* W3Sc electrode on amorphous SiO2: r2SCAN with HSE06 band edges (remark: a learned potential made the glass; doubtful) p-type Schottky barrier height 5.738 eV